DFT results

HSEsol predicts that SrSbAsO6 (P-31m) (remark: doubtful: it includes the strain energy of another functional's geometry) has an energy relative to the P312 ordering of 33.14 meV atom⁻¹.